Ga2 Sb1 Sc5 (I4/mcm, no. 140); r2SCAN; unit cell volume (32 atoms) 687.4 Å³; volume per atom 21.48 Å³
Pb3SnS3Se (R3m); optB88-vdW; unit cell volume (hexagonal axes) 648.4 Å³; number of atoms in the cell 24